First-principles data

We ran PBEsol+DMFT on trigonal Fe₂Co₃ in #156 and found that its coefficient of the T-linear term in the electronic heat capacity is 61.40 mJ/(mol K²).
We ran PBEsol+DMFT on rhombohedral NbS₂ in #166 and found that its coefficient of the T-linear term in the electronic heat capacity is 5.340 mJ/(mol K²). Measurements on NbS2 (2H, P63/mmc) find a Sommerfeld coefficient of 18 mJ/(mol K²) (approximate value).